Computed values

Task: estimate the r2SCAN with HSE06 band edges result for a gallium interstitial (Ga_i) in gallium niobate (space group C2/m) (in the growth limit that most favours this defect) (remark: further charges may be stable).
Answer: formation energy E_f of the defect with charge +3 for a Fermi level at the top of the valence band -7.67 eV, formation energy E_f of the defect with charge +2 for a Fermi level at the top of the valence band -4.30 eV, formation energy E_f of the defect with charge +1 for a Fermi level at the top of the valence band -1.99 eV, formation energy E_f of the defect with charge 0 for a Fermi level at the top of the valence band 2.49 eV and formation energy E_f of the defect with charge -1 for a Fermi level at the top of the valence band 6.89 eV

Q: What does r2SCAN with HSE06 band edges give for Mg on Y's site in Ba2Y(CO3)2F3 (space group Pbcn) (in the growth that favours it most) (remark: further charges may be stable)?
A: The formation energy E_f of the defect with charge 0 for a Fermi level at the top of the valence band is 1.44 eV and the formation energy E_f of the defect with charge -1 for a Fermi level at the top of the valence band is 3.55 eV.

Task: estimate the r2SCAN with HSE06 band edges result for an iodine monovacancy (VI) in Bi2DyO4I (space group P4/mmm) (in the growth limit that most favours this defect).
Answer: formation energy E_f of the defect with charge +1 for a Fermi level at the top of the valence band -1.82 eV and formation energy E_f of the defect with charge 0 for a Fermi level at the top of the valence band 0.35 eV

Task: estimate the r2SCAN+rVV10 with HSE06 band edges result for calcium-site lanthanum (LaCa) in MgCaSrSbAs (space group Cmc2_1) (in the growth limit that most favours this defect).
Answer: formation energy E_f of the defect with charge +1 for a Fermi level at the top of the valence band -0.46 eV and formation energy E_f of the defect with charge 0 for a Fermi level at the top of the valence band 1.08 eV

Task: estimate the r2SCAN with HSE06 band edges result for a sulfur monovacancy (VS) in SnAgYS3 (space group Pnma) (Wyckoff position 4c at (0.39, 0.25, 0.05), growth conditions giving the defect its lowest formation energy) (remark: further charges may be stable).
Answer: formation energy E_f of the defect with charge +2 for a Fermi level at the top of the valence band 0.45 eV and formation energy E_f of the defect with charge 0 for a Fermi level at the top of the valence band 2.63 eV

Q: What does r2SCAN+rVV10 with HSE06 band edges give for cadmium-site samarium (SmCd) in ZnCd2Se3 (space group Imm2) (in the growth limit that most favours this defect)?
A: The formation energy E_f of the defect with charge +1 for a Fermi level at the top of the valence band is 0.05 eV and the formation energy E_f of the defect with charge 0 for a Fermi level at the top of the valence band is 1.74 eV.

Task: estimate the r2SCAN with HSE06 band edges result for magnesium on the strontium site (MgSr) in MgSrB2O5 (space group P2_1/c) (in the growth limit that most favours this defect).
Answer: formation energy E_f of the defect with charge 0 for a Fermi level at the top of the valence band 1.54 eV, formation energy E_f of the defect with charge -1 for a Fermi level at the top of the valence band 7.68 eV and formation energy E_f of the defect with charge -2 for a Fermi level at the top of the valence band 13.10 eV

Q: What does r2SCAN with HSE06 band edges give for interstitial H in FeSbSe (space group P21/c) (in the growth that favours it most)?
A: The formation energy E_f of the defect with charge +1 for a Fermi level at the top of the valence band is 0.63 eV and the formation energy E_f of the defect with charge 0 for a Fermi level at the top of the valence band is 1.53 eV.

Task: estimate the r2SCAN with HSE06 band edges result for an antimony monovacancy (VSb) in half-Heusler PtTbSb (in the growth limit that most favours this defect) (remark: further charges may be stable).
Answer: formation energy E_f of the defect with charge +2 for a Fermi level at the top of the valence band 3.31 eV, formation energy E_f of the defect with charge +1 for a Fermi level at the top of the valence band 2.79 eV, formation energy E_f of the defect with charge 0 for a Fermi level at the top of the valence band 2.97 eV and formation energy E_f of the defect with charge -3 for a Fermi level at the top of the valence band 5.86 eV

Q: What does r2SCAN+rVV10 with HSE06 band edges give for a tellurium interstitial (Te_i) in bismuth telluride (space group C2/m) (in the growth limit that most favours this defect) (remark: further charges may be stable)?
A: The formation energy E_f of the defect with charge 0 for a Fermi level at the top of the valence band is 1.17 eV, the formation energy E_f of the defect with charge -1 for a Fermi level at the top of the valence band is 2.00 eV and the formation energy E_f of the defect with charge -2 for a Fermi level at the top of the valence band is 2.42 eV.

Task: estimate the r2SCAN with HSE06 band edges result for O vacancy in Ba2GeO4 (space group P21/c) (site 4e at 0.15 0.18 0.14, in the growth that favours it most) (remark: further charges may be stable).
Answer: formation energy E_f of the defect with charge +2 for a Fermi level at the top of the valence band -4.97 eV, formation energy E_f of the defect with charge +1 for a Fermi level at the top of the valence band -2.08 eV and formation energy E_f of the defect with charge 0 for a Fermi level at the top of the valence band 0.40 eV

Task: estimate the r2SCAN+rVV10 with HSE06 band edges result for strontium-site lithium (LiSr) in BiCa2SrN (space group P4/mmm) (in the growth limit that most favours this defect).
Answer: formation energy E_f of the defect with charge 0 for a Fermi level at the top of the valence band 1.22 eV and formation energy E_f of the defect with charge -1 for a Fermi level at the top of the valence band 1.22 eV

Q: What does r2SCAN with HSE06 band edges give for arsenic-site molybdenum (MoAs) in AgAsTeO6 (space group P-31c) (in equilibrium with the host's decomposition products)?
A: The formation energy E_f of the defect with charge 0 for a Fermi level at the top of the valence band is 1.36 eV and the formation energy E_f of the defect with charge -1 for a Fermi level at the top of the valence band is 3.96 eV.

Task: estimate the r2SCAN+rVV10 with HSE06 band edges result for a sulfur monovacancy (VS) in ScCuSb2S5 (space group Cmc2_1) (under growth conditions most conducive to the defect, on the 4a site at (0, 0.15, 0.43)) (remark: further charges may be stable).
Answer: formation energy E_f of the defect with charge +2 for a Fermi level at the top of the valence band 0.28 eV, formation energy E_f of the defect with charge +1 for a Fermi level at the top of the valence band 1.18 eV and formation energy E_f of the defect with charge 0 for a Fermi level at the top of the valence band 1.69 eV

Task: estimate the r2SCAN with HSE06 band edges result for Cu vacancy in Cu2ZnSnS4 (space group I-42m) (in the growth that favours it most).
Answer: formation energy E_f of the defect with charge 0 for a Fermi level at the top of the valence band 1.02 eV and formation energy E_f of the defect with charge -1 for a Fermi level at the top of the valence band 1.09 eV

Task: estimate the r2SCAN with HSE06 band edges result for interstitial O in Na8Ga2O7 (space group P21/c) (in the growth that favours it most).
Answer: formation energy E_f of the defect with charge +1 for a Fermi level at the top of the valence band 0.65 eV, formation energy E_f of the defect with charge 0 for a Fermi level at the top of the valence band 1.26 eV, formation energy E_f of the defect with charge -1 for a Fermi level at the top of the valence band 3.87 eV and formation energy E_f of the defect with charge -2 for a Fermi level at the top of the valence band 6.69 eV

Q: What does r2SCAN with HSE06 band edges give for an arsenic monovacancy (VAs) in GaCdAsS (space group R3m) (in the growth limit that most favours this defect) (remark: further charges may be stable)?
A: The formation energy E_f of the defect with charge +3 for a Fermi level at the top of the valence band is 1.03 eV, the formation energy E_f of the defect with charge +2 for a Fermi level at the top of the valence band is 1.75 eV, the formation energy E_f of the defect with charge +1 for a Fermi level at the top of the valence band is 1.80 eV, the formation energy E_f of the defect with charge 0 for a Fermi level at the top of the valence band is 2.71 eV, the formation energy E_f of the defect with charge -1 for a Fermi level at the top of the valence band is 3.89 eV and the formation energy E_f of the defect with charge -2 for a Fermi level at the top of the valence band is 5.47 eV.

Task: estimate the r2SCAN with HSE06 band edges result for calcium-site lithium (LiCa) in PbSb2O6-type calcium metaantimonate (in the growth limit that most favours this defect).
Answer: formation energy E_f of the defect with charge +3 for a Fermi level at the top of the valence band 2.02 eV, formation energy E_f of the defect with charge +1 for a Fermi level at the top of the valence band 2.93 eV, formation energy E_f of the defect with charge 0 for a Fermi level at the top of the valence band 2.61 eV and formation energy E_f of the defect with charge -1 for a Fermi level at the top of the valence band 3.99 eV

Q: What does r2SCAN with HSE06 band edges give for a selenium monovacancy (VSe) in copper selenophosphate (space group I-42m) (in the growth limit that most favours this defect) (remark: further charges may be stable)?
A: The formation energy E_f of the defect with charge 0 for a Fermi level at the top of the valence band is 1.21 eV.

Task: estimate the r2SCAN with HSE06 band edges result for tellurium-site promethium (PmTe) in Cu10Te4S13 (space group Cm) (under growth conditions most conducive to the defect, on the 2a site at (0.21, 0, 0.53)).
Answer: formation energy E_f of the defect with charge +2 for a Fermi level at the top of the valence band 1.83 eV, formation energy E_f of the defect with charge +1 for a Fermi level at the top of the valence band 1.52 eV, formation energy E_f of the defect with charge 0 for a Fermi level at the top of the valence band 2.32 eV and formation energy E_f of the defect with charge -1 for a Fermi level at the top of the valence band 2.52 eV

Q: What does r2SCAN with HSE06 band edges give for oxygen-site fluorine (F_O) in Ba3V2O18P4 (space group P-1) (2i site at (0.27, 0.69, 0.98), in equilibrium with the host's decomposition products) (remark: further charges may be stable)?
A: The formation energy E_f of the defect with charge +1 for a Fermi level at the top of the valence band is -1.66 eV and the formation energy E_f of the defect with charge 0 for a Fermi level at the top of the valence band is 0.56 eV.

Task: estimate the r2SCAN with HSE06 band edges result for an iron monovacancy (VFe) in niobium iron antimonide half-Heusler (in the growth limit that most favours this defect) (remark: further charges may be stable).
Answer: formation energy E_f of the defect with charge +2 for a Fermi level at the top of the valence band 0.08 eV, formation energy E_f of the defect with charge +1 for a Fermi level at the top of the valence band 1.33 eV and formation energy E_f of the defect with charge 0 for a Fermi level at the top of the valence band 2.59 eV

Q: What does r2SCAN with HSE06 band edges give for potassium-site neodymium (NdK) in potassium hexafluoroarsenate (space group R-3m) (in the growth limit that most favours this defect)?
A: The formation energy E_f of the defect with charge +2 for a Fermi level at the top of the valence band is -6.45 eV and the formation energy E_f of the defect with charge 0 for a Fermi level at the top of the valence band is 2.63 eV.

Q: What does r2SCAN+rVV10 with HSE06 band edges give for a zinc monovacancy (VZn) in ZnAg2SiTe4 (space group I-4) (in the growth limit that most favours this defect) (remark: further charges may be stable)?
A: The formation energy E_f of the defect with charge -1 for a Fermi level at the top of the valence band is 1.26 eV and the formation energy E_f of the defect with charge -2 for a Fermi level at the top of the valence band is 1.55 eV.